When ordered Zn0.5Cd0.5SnAsP [P1] is calculated with WC (remark: doubtful: it includes the strain energy of another functional's geometry), the energy of mixing from ZnSnAsP and CdSnAsP in the Cc structure is 5.295 meV/atom.